Crystal; Symmetry; Method; Result
LiGeSbTe₃; P3m1, trigonal; the study of doping limits (r2SCAN, against HSE06's band edges); "E_CBM − E_pin for n-type doping 1.074 eV; p-type Fermi level limit above Ev 0.32 eV"
Nb₅Al₄ intermetallic; P6₃/mcm, hexagonal; r²SCAN; "spectral width of the hyperbolic regime 0.00 eV; absorptive part ε2 of the interband dielectric function averaged from 800 to 2500 nm 44"
WNi₁₂In₃ intermetallic; P4/mmm, tetragonal; r²SCAN; net spin moment with SOC 1.08 μB per formula unit
wurtzite MgTe; -; r2SCAN+rVV10; "average on-site harmonic force constant for magnesium 79 N/m; average on-site harmonic force constant for tellurium 93 N/m"